Simulation summary

ZrFe4Pd in F-43m by HSE06 => lowest zone-center optical phonon frequency (negative if imaginary) 96.60 1/cm
KAuSe2O8 in P-1, triclinic by r2SCAN => lowest zone-center optical phonon frequency (negative if imaginary) 57.73 1/cm, polarization-averaged long-wavelength refractive index 1.714
In3Ga3P4Sb2 in P3m1 by GAM => lowest zone-center optical phonon frequency (negative if imaginary) 29.83 1/cm
WNi3Zn2 in P4/mmm, tetragonal by PET-OMat-S (machine-learned potential) => lowest zone-center optical phonon frequency (negative if imaginary) 90.95 1/cm
Y3As2 in R-3m, rhombohedral by LDA => lowest zone-center optical phonon frequency (negative if imaginary) 82.04 1/cm
Hf2FeZn in P4/mmm, tetragonal by PET-OMat-S (machine-learned potential) => lowest zone-center optical phonon frequency (negative if imaginary) 80.37 1/cm
AuGa in Pnma, orthorhombic by HSE06 (remark: doubtful: it relaxed to a cell whose proportions differ from the given one's by over 8%) => lowest zone-center optical phonon frequency (negative if imaginary) 33.77 1/cm
SrLi2GeS2Se2 in C2, monoclinic, (001) plane strained biaxially by +2%, remaining dimensions unchanged by PBEsol => lowest zone-center optical phonon frequency (negative if imaginary) 80.30 1/cm, direction-averaged optical dielectric constant 5.565, polarization-averaged long-wavelength refractive index 2.359
WO2 in Fm-3m, +1% biaxial strain in the (001) plane by PET-MAD-S 1.6 (machine-learned potential) => lowest zone-center optical phonon frequency (negative if imaginary) 391.9 1/cm
tetragonal CHN, external pressure of 4.5 GPa by PET-OMAD-S+D3(BJ) (machine-learned potential) => lowest zone-center optical phonon frequency (negative if imaginary) 296.6 1/cm
MgHf3P4 in Pm-3m by HISS => lowest zone-center optical phonon frequency (negative if imaginary) 77.61 1/cm
K2SrIn in P4/mmm, tetragonal by HSE06 => lowest zone-center optical phonon frequency (negative if imaginary) 29.40 1/cm